Calculated properties

NbP (I41md), electrons | r²SCAN + SOC (remark: The undoped crystal's own electrons and holes change the coefficient by 10 μV/K or more up to 10²⁰ per cm³ at 300 K, up to 10²¹ at 600 K and up to 10²¹ at 900 K, and the second set's often at heavier doping and lower temperature too. Those values hang on the overlap, and on giving electrons and holes the same relaxation time. r2SCAN can close a real gap. HSE06 gives these bands no gap) | highest power factor over relaxation time (300 K) 20 ×10¹⁰ W/(m K² s) | highest power factor over relaxation time (600 K) 56 ×10¹⁰ W/(m K² s) | highest power factor over relaxation time (900 K) 66 ×10¹⁰ W/(m K² s)
monoclinic Cu2Ga2Te3S (C2, #5), electrons | HSE06 + SOC | highest power factor over relaxation time (300 K) 7.0 ×10¹⁰ W/(m K² s) | highest power factor over relaxation time (600 K) 24 ×10¹⁰ W/(m K² s) | highest power factor over relaxation time (900 K) 44 ×10¹⁰ W/(m K² s)
triclinic Hg2P2O7·2H2O (P-1, #2), electrons | r²SCAN + SOC | highest power factor over relaxation time (300 K) 2.9 ×10¹⁰ W/(m K² s) | highest power factor over relaxation time (600 K) 8.0 ×10¹⁰ W/(m K² s) | highest power factor over relaxation time (900 K) 14 ×10¹⁰ W/(m K² s)
wolframite-type scandium tantalate, electrons | r²SCAN + SOC | highest power factor over relaxation time (300 K) 30 ×10¹⁰ W/(m K² s) | highest power factor over relaxation time (600 K) 38 ×10¹⁰ W/(m K² s) | highest power factor over relaxation time (900 K) 37 ×10¹⁰ W/(m K² s)
S4I2O15 (P1), electrons | r²SCAN + SOC | highest power factor over relaxation time (300 K) 21 ×10¹⁰ W/(m K² s) | highest power factor over relaxation time (600 K) 28 ×10¹⁰ W/(m K² s) | highest power factor over relaxation time (900 K) 32 ×10¹⁰ W/(m K² s)
orthorhombic Zn2PdO4 (Imma, #74), electrons | HSE06 + SOC | highest power factor over relaxation time (300 K) 14 ×10¹⁰ W/(m K² s) | highest power factor over relaxation time (600 K) 41 ×10¹⁰ W/(m K² s) | highest power factor over relaxation time (900 K) 66 ×10¹⁰ W/(m K² s)
orthorhombic TaIrSi (Pnma, #62), holes | r²SCAN + SOC (remark: The undoped crystal's own electrons and holes change the coefficient by 10 μV/K or more up to 10²¹ per cm³ at 300 K, up to 10²¹ at 600 K and up to 10²¹ at 900 K, and the second set's often at heavier doping and lower temperature too. Those values, of which some even have their sign reversed, hang on the overlap, and on giving electrons and holes the same relaxation time. HSE06 gives these bands no gap) | highest power factor over relaxation time (300 K) 0.0018 ×10¹⁰ W/(m K² s) | highest power factor over relaxation time (600 K) 0.0054 ×10¹⁰ W/(m K² s) | highest power factor over relaxation time (900 K) 0.0092 ×10¹⁰ W/(m K² s)
cubic cadmium peroxide (Pa-3, #205), electrons | r²SCAN + SOC | highest power factor over relaxation time (300 K) 20 ×10¹⁰ W/(m K² s) | highest power factor over relaxation time (600 K) 37 ×10¹⁰ W/(m K² s) | highest power factor over relaxation time (900 K) 54 ×10¹⁰ W/(m K² s)